First-principles data

formula  space group  functional  result
Ta3PoI7  No. 156  r2SCAN+rVV10  m_e* (DOS) 1.2 mₑ; effective DOS N_c (T = 300 K) 3.4e+19 cm⁻³; energy of the next conduction band above the lowest one 1.09 eV; m_h* 4.2 mₑ; density-of-states mass m_d* for holes 6.8 mₑ; hole effective density of states (Nv) at room temperature 4.4e+20 cm⁻³
La5CuTi2O7S5  No. 62  r2SCAN  m_e* (DOS) 9.2 mₑ; effective DOS N_c (T = 300 K) 7e+20 cm⁻³; energy of the next conduction band above the lowest one 0.00 eV; m_h* 3.3 mₑ; density-of-states mass m_d* for holes 3.0 mₑ; hole effective density of states (Nv) at room temperature 1.3e+20 cm⁻³
H2SO4  No. 15  r2SCAN+rVV10  m_e* (DOS) 0.54 mₑ; effective DOS N_c (T = 300 K) 1e+19 cm⁻³; energy of the next conduction band above the lowest one 1.79 eV; m_h* 4.6 mₑ; density-of-states mass m_d* for holes 6.9 mₑ; hole effective density of states (Nv) at room temperature 4.6e+20 cm⁻³
AcPaS4  No. 123  r2SCAN+rVV10  m_e* (DOS) 2.4 mₑ; effective DOS N_c (T = 300 K) 9.5e+19 cm⁻³; energy of the next conduction band above the lowest one 0.24 eV; m_h* 0.56 mₑ; density-of-states mass m_d* for holes 0.67 mₑ; hole effective density of states (Nv) at room temperature 1.4e+19 cm⁻³
Co2P2O7  No. 14  r2SCAN+U  m_e* (DOS) 21 mₑ; effective DOS N_c (T = 300 K) 2.4e+21 cm⁻³; energy separation to the next conduction band of the same spin 0.00 eV; m_h* 20 mₑ; density-of-states mass m_d* for holes 22 mₑ; hole effective density of states (Nv) at room temperature 2.7e+21 cm⁻³
KNdP4O12  No. 4  r2SCAN  m_e* (DOS) 0.58 mₑ; effective DOS N_c (T = 300 K) 1.1e+19 cm⁻³; energy of the next conduction band above the lowest one 0.38 eV; m_h* 6.0 mₑ; density-of-states mass m_d* for holes 8.9 mₑ; hole effective density of states (Nv) at room temperature 6.7e+20 cm⁻³
BaZnTe2O7  No. 40  r2SCAN  m_e* (DOS) 3.0 mₑ; effective DOS N_c (T = 300 K) 1.3e+20 cm⁻³; energy of the next conduction band above the lowest one 0.69 eV; m_h* 1.6 mₑ; density-of-states mass m_d* for holes 3.7 mₑ; hole effective density of states (Nv) at room temperature 1.8e+20 cm⁻³
Cs2SiO2(OH)2  No. 2  r2SCAN  m_e* (DOS) 0.44 mₑ; effective DOS N_c (T = 300 K) 7.4e+18 cm⁻³; energy of the next conduction band above the lowest one 0.90 eV; m_h* 9.8 mₑ; density-of-states mass m_d* for holes 11 mₑ; hole effective density of states (Nv) at room temperature 9.5e+20 cm⁻³
C7H6S4  No. 14  r2SCAN+rVV10  m_e* (DOS) 4.6 mₑ; effective DOS N_c (T = 300 K) 2.5e+20 cm⁻³; energy of the next conduction band above the lowest one 0.14 eV; m_h* 4.1 mₑ; density-of-states mass m_d* for holes 5.2 mₑ; hole effective density of states (Nv) at room temperature 3e+20 cm⁻³
Cs3K2TlF6  No. 12  r2SCAN  m_e* (DOS) 1.2 mₑ; effective DOS N_c (T = 300 K) 3.5e+19 cm⁻³; energy of the next conduction band above the lowest one 0.72 eV; m_h* 3.7 mₑ; density-of-states mass m_d* for holes 5.4 mₑ; hole effective density of states (Nv) at room temperature 3.2e+20 cm⁻³
CaTi4(AsO4)6  R-3  r2SCAN  m_e* (DOS) 13 mₑ; effective DOS N_c (T = 300 K) 1.2e+21 cm⁻³; energy of the next conduction band above the lowest one 0.00 eV; m_h* 23 mₑ; density-of-states mass m_d* for holes 24 mₑ; hole effective density of states (Nv) at room temperature 3e+21 cm⁻³
Cs5AsP4Se12  No. 84  r2SCAN+rVV10  m_e* (DOS) 3.8 mₑ; effective DOS N_c (T = 300 K) 1.8e+20 cm⁻³; energy of the next conduction band above the lowest one 0.00 eV; m_h* 2.0 mₑ; density-of-states mass m_d* for holes 2.1 mₑ; hole effective density of states (Nv) at room temperature 7.8e+19 cm⁻³
In6WO12  No. 148  r2SCAN  m_e* (DOS) 0.27 mₑ; effective DOS N_c (T = 300 K) 3.6e+18 cm⁻³; energy of the next conduction band above the lowest one 0.93 eV; m_h* 7.0 mₑ; density-of-states mass m_d* for holes 11 mₑ; hole effective density of states (Nv) at room temperature 9.7e+20 cm⁻³
CaMnF5  No. 15  r2SCAN+U  m_e* (DOS) 9.4 mₑ; effective DOS N_c (T = 300 K) 7.2e+20 cm⁻³; energy separation to the next conduction band of the same spin 0.00 eV; m_h* 4.1 mₑ; density-of-states mass m_d* for holes 9.2 mₑ; hole effective density of states (Nv) at room temperature 7e+20 cm⁻³
LiScSe2  No. 166  r2SCAN  m_e* (DOS) 1.7 mₑ; effective DOS N_c (T = 300 K) 5.3e+19 cm⁻³; energy of the next conduction band above the lowest one 1.58 eV; m_h* 0.58 mₑ; density-of-states mass m_d* for holes 1.4 mₑ; hole effective density of states (Nv) at room temperature 4.3e+19 cm⁻³
LiTlTcBr6  P-31c  r2SCAN+rVV10  m_e* (DOS) 6.1 mₑ; effective DOS N_c (T = 300 K) 3.8e+20 cm⁻³; energy separation to the next conduction band of the same spin 0.00 eV; m_h* 0.67 mₑ; density-of-states mass m_d* for holes 0.61 mₑ; hole effective density of states (Nv) at room temperature 1.2e+19 cm⁻³
W2TeSe3  No. 187  r2SCAN+rVV10  m_e* (DOS) 2.3 mₑ; effective DOS N_c (T = 300 K) 8.6e+19 cm⁻³; energy of the next conduction band above the lowest one 0.00 eV; m_h* 0.90 mₑ; density-of-states mass m_d* for holes 2.0 mₑ; hole effective density of states (Nv) at room temperature 7e+19 cm⁻³
KHgCl3  No. 12  r2SCAN+rVV10  m_e* (DOS) 0.55 mₑ; effective DOS N_c (T = 300 K) 1e+19 cm⁻³; energy of the next conduction band above the lowest one 0.83 eV; m_h* 2.5 mₑ; density-of-states mass m_d* for holes 3.7 mₑ; hole effective density of states (Nv) at room temperature 1.8e+20 cm⁻³
RbLaSiS4  No. 62  r2SCAN+rVV10  m_e* (DOS) 3.5 mₑ; effective DOS N_c (T = 300 K) 1.6e+20 cm⁻³; energy of the next conduction band above the lowest one 0.00 eV; m_h* 0.94 mₑ; density-of-states mass m_d* for holes 3.3 mₑ; hole effective density of states (Nv) at room temperature 1.5e+20 cm⁻³
Nd3CoAlS7  P63  r2SCAN  m_e* (DOS) 5.5 mₑ; effective DOS N_c (T = 300 K) 3.2e+20 cm⁻³; energy separation to the next conduction band of the same spin 0.40 eV; m_h* 6.3 mₑ; density-of-states mass m_d* for holes 5.2 mₑ; hole effective density of states (Nv) at room temperature 3e+20 cm⁻³
GaOF  No. 92  r2SCAN  m_e* (DOS) 0.37 mₑ; effective DOS N_c (T = 300 K) 5.7e+18 cm⁻³; energy of the next conduction band above the lowest one 4.59 eV; m_h* 3.5 mₑ; density-of-states mass m_d* for holes 3.8 mₑ; hole effective density of states (Nv) at room temperature 1.9e+20 cm⁻³
Li2Tl3NpS6  C2/m  r2SCAN  m_e* (DOS) 13 mₑ; effective DOS N_c (T = 300 K) 1.2e+21 cm⁻³; energy separation to the next conduction band of the same spin 0.21 eV; energy separation to the opposite-spin conduction band minimum 0.08 eV; m_h* 1.0 mₑ; density-of-states mass m_d* for holes 1.3 mₑ
Y5As2O10Br  No. 12  r2SCAN  m_e* (DOS) 1.7 mₑ; effective DOS N_c (T = 300 K) 5.4e+19 cm⁻³; energy of the next conduction band above the lowest one 0.27 eV; m_h* 5.4 mₑ; density-of-states mass m_d* for holes 12 mₑ; hole effective density of states (Nv) at room temperature 1e+21 cm⁻³
Ba3OsO7  No. 127  r2SCAN  m_e* (DOS) 2.0 mₑ; effective DOS N_c (T = 300 K) 7e+19 cm⁻³; energy of the next conduction band above the lowest one 0.06 eV; m_h* 1.6 mₑ; density-of-states mass m_d* for holes 5.2 mₑ; hole effective density of states (Nv) at room temperature 3e+20 cm⁻³